| crystal | symmetry | functional | remark | result |
|---|---|---|---|---|
| Pd9ZnSb2 | P4/mmm | r²SCAN | - | magnetic moment per formula unit 0.00 μB |
| lithium disilicate | Ccc2 | GGA-PBEsol | - | total magnetic moment 0.00 μB per formula unit |
| Ta$_{2}$Co$_{5}$Ga$_{2}$Ge$_{3}$ | Cmcm | GGA-PBE | - | net moment 0.00 μB/formula unit |
| MnFePt$_{3}$Ni$_{3}$ | P-4m2 | vdW-DF2 | another spin order may be lower | magnetic moment 10.09 μB per formula unit |
| Mn$_{6}$MoO$_{12}$ | R-3 | r²SCAN | - | net moment m per formula unit 0.00 μ_B |
| Ti$_{3}$TaN$_{4}$ | Pm-3m | r²SCAN | - | magnetic moment per formula unit 0.00 μB |
| FeCoNi | Pnma | HSE06 | another spin order may be lower | magnetic moment 6.11 μB per formula unit |
| VPd$_{3}$Pt$_{2}$ | Cmmm | r²SCAN | - | magnetic moment per formula unit 1.39 μB |
| EuPt$_{2}$Ge | Pnma | PBE+U | another spin order may be lower | total magnetization 7.01 μB per formula unit |
| MnCoPdNi | Pmm2 | r²SCAN | another spin order may be lower | total spin moment 6.84 μB per formula unit |
| LiAlP2Se6 | P-31c | r²SCAN | - | total spin moment 0.00 μB per formula unit |
| germanium diselenide | I4$_{1}$/a | r2SCAN+rVV10 | - | net magnetic moment 0.00 μB per formula unit |
| lead selenate | C2/c | r2SCAN+rVV10 | - | magnetic moment 0.00 μB/formula unit |
| Gd$_{2}$CuAl | Fm-3m | GGA-PBE | - | magnetic moment 14.67 μB per formula unit |
| Sr$_{2}$Mn$_{3}$AsP$_{3}$ | Imm2 | r²SCAN | - | total magnetic moment per formula unit 0.00 μB |
| Hf$_{2}$GeN$_{2}$I$_{4}$ | Pm | r2SCAN+D4 | - | magnetic moment per formula unit 0.00 μB |